Simulation summary

## Ag₆W₃O₈(TeO₃)₄ in C2/c, #15
DFT-r2SCAN results
electrons per atom (filled shells, Ag 4d): 9.9
band centre from the valence band top (filled shells, Ag 4d): -1.56 eV
electrons per atom (filled shells, W 5d): 3.1
band centre from the valence band top (filled shells, W 5d): -4.92 eV
electrons per atom (filled shells, Te 5s): 1.4
band centre from the valence band top (filled shells, Te 5s): -8.65 eV

## MoCrNi₁₄ in P4/mmm, #123
DFT-r2SCAN results
electrons per atom (filled shells, Mo 4d): 5.4
band centre from the Fermi level (filled shells, Mo 4d): -3.65 eV
electrons per atom (filled shells, Cr 3d): 5.0
band centre from the Fermi level (filled shells, Cr 3d): -2.55 eV
electrons per atom (filled shells, Ni 3d): 8.8
band centre from the Fermi level (filled shells, Ni 3d): -2.24 eV

## KGdO₂ in R3̄m, #166
DFT-r2SCAN results
electrons per atom (filled shells, O 2p): 5.0
band centre from the valence band top (filled shells, O 2p): -1.26 eV

## C₉H₁₁O₃N in P1, #1
r2SCAN+rVV10 results
electrons per atom (filled shells, N 2p): 3.6
band centre from the valence band top (filled shells, N 2p): -5.92 eV

## Y₂In₃Sn in Pmm2, #25
DFT-r2SCAN results
electrons per atom (filled shells, Sn 5s): 1.3
band centre from the Fermi level (filled shells, Sn 5s): -7.99 eV
electrons per atom (filled shells, Sn 5p): 2.7
band centre from the Fermi level (filled shells, Sn 5p): -3.38 eV

## VRu2P in Cmcm
DFT-r2SCAN results
electrons per atom (filled shells, V 3d): 3.8
band centre from the Fermi level (filled shells, V 3d): -2.13 eV
electrons per atom (filled shells, Ru 4d): 7.3
band centre from the Fermi level (filled shells, Ru 4d): -3.11 eV
electrons per atom (filled shells, P 3p): 3.4
band centre from the Fermi level (filled shells, P 3p): -5.76 eV

## CsHBrF in Pm, #6
r2SCAN+rVV10 results
electrons per atom (filled shells, Cs 5p): 6.0
band centre from the valence band top (filled shells, Cs 5p): -6.80 eV
electrons per atom (filled shells, H 1s): 0.3
band centre from the valence band top (filled shells, H 1s): -6.60 eV
electrons per atom (filled shells, Br 4p): 5.7
band centre from the valence band top (filled shells, Br 4p): -0.69 eV

## Na2BiInTe4 in P2/m
r2SCAN+rVV10 results
electrons per atom (filled shells, Te 5s): 1.8
band centre from the valence band top (filled shells, Te 5s): -10.29 eV
electrons per atom (filled shells, Te 5p): 4.6
band centre from the valence band top (filled shells, Te 5p): -1.71 eV

## Ba₆MgGa₂ in Immm, #71
DFT-r2SCAN results
electrons per atom (filled shells, Ba 5p): 6.0
band centre from the Fermi level (filled shells, Ba 5p): -14.36 eV
electrons per atom (filled shells, Ga 4s): 1.6
band centre from the Fermi level (filled shells, Ga 4s): -5.40 eV
electrons per atom (filled shells, Ga 4p): 3.2
band centre from the Fermi level (filled shells, Ga 4p): -0.83 eV

## Ag6InGa5 in C2/m
DFT-r2SCAN results
electrons per atom (filled shells, Ga 4s): 1.3
band centre from the Fermi level (filled shells, Ga 4s): -5.97 eV
electrons per atom (filled shells, Ga 4p): 2.2
band centre from the Fermi level (filled shells, Ga 4p): -3.78 eV

## Cs3TlV2Cl9 in C2/m
r2SCAN+U+rVV10 results
electrons per atom (filled shells, Cs 5p): 6.0
band centre from the valence band top (filled shells, Cs 5p): -7.74 eV
electrons per atom (filled shells, Tl 6s): 1.9
band centre from the valence band top (filled shells, Tl 6s): -3.76 eV
electrons per atom (filled shells, Tl 6p): 0.9
electrons per atom (filled shells, V 3d): 3.5

## Mg7(HPO4)4(PO4)2 in P-1
DFT-r2SCAN results
electrons per atom (filled shells, H 1s): 0.4
band centre from the valence band top (filled shells, H 1s): -7.68 eV
electrons per atom (filled shells, P 3p): 1.1
band centre from the valence band top (filled shells, P 3p): -5.18 eV
electrons per atom (filled shells, O 2p): 5.2
band centre from the valence band top (filled shells, O 2p): -2.94 eV

## Sc2Zn3Ga3 in Pmmm
DFT-r2SCAN results
electrons per atom (filled shells, Ga 4p): 2.6
band centre from the Fermi level (filled shells, Ga 4p): -3.03 eV

## Ra₂Te₃ in P1̄, #2
r2SCAN+rVV10 results
electrons per atom (filled shells, Te 5s): 1.9
band centre from the valence band top (filled shells, Te 5s): -10.14 eV
electrons per atom (filled shells, Te 5p): 5.0
band centre from the valence band top (filled shells, Te 5p): -1.69 eV

## HfMnRh₄Zn₂ in P4/mmm, #123
DFT-r2SCAN results
electrons per atom (filled shells, Hf 5d): 3.0
band centre from the Fermi level (filled shells, Hf 5d): -3.09 eV
electrons per atom (filled shells, Mn 3d): 5.5
band centre from the Fermi level (filled shells, Mn 3d): -2.78 eV
electrons per atom (filled shells, Rh 4d): 8.5
band centre from the Fermi level (filled shells, Rh 4d): -2.48 eV

## cubic Pb₂Sb₂O₇
DFT-r2SCAN results
electrons per atom (filled shells, Pb 6s): 1.9
band centre from the Fermi level (filled shells, Pb 6s): -6.12 eV
electrons per atom (filled shells, Pb 6p): 0.9
band centre from the Fermi level (filled shells, Pb 6p): -4.32 eV
electrons per atom (filled shells, Sb 5s): 0.8
band centre from the Fermi level (filled shells, Sb 5s): -10.40 eV